Calculated properties

compound; space group; case; measured; functional; Sommerfeld coefficient γ [mJ/(mol K²)]
TiCo7; P-6m2; -; -; PBEsol+DMFT; 55.320
TiHf5NiPt; Pmm2; -; -; PBEsol+DMFT; 28.264
CaRhSn; P4/nmm; -; -; PBEsol+DMFT; 5.259
Mo2Ga2C; P6_3/mmc; -; -; PBEsol+DMFT; 4.845
WV3Se8; Cm; -; -; PBEsol+DMFT; 41.70
Zr4RuPd; P4/mmm; -; -; PBEsol+DMFT; 14.514
Nb4AlGeC2; P-6m2; -; -; PBEsol+DMFT; 6.784
NiHfAs2(100) slab; P4/nmm; film thickness 3.8 Å; -; PBEsol+DMFT; 12.092
TiCo8; C2/m; -; -; PBEsol+DMFT; 115.56
Mo2GaC MAX phase; -; -; -; PBEsol+DMFT; 6.036
TaNb2Al(110) slab; P4/mmm; film thickness 9.5 Å; -; PBEsol+DMFT; 8.208
rock-salt TiC; -; -1% uniaxial strain parallel to [111]; unstrained TiC (B1 (NaCl type), Fm-3m): Sommerfeld coefficient 0.51 mJ/(mol K²); PBEsol+DMFT; 0.700
Ba3Nb2SnO9; P-3m1; biaxially strained by -1% in the (10-10) plane; -; PBEsol+DMFT; 22.70
B20 CoSi; -; -1.5% uniaxial strain parallel to [111]; unstrained CoSi (P213): Sommerfeld coefficient 1.3 mJ/(mol K²); PBEsol+DMFT; 0.956
MoPtNi6; Fmmm; -; -; PBEsol+DMFT; 24.568
CaMg2NiSe4; Fmmm; -; -; PBEsol+DMFT; 9.400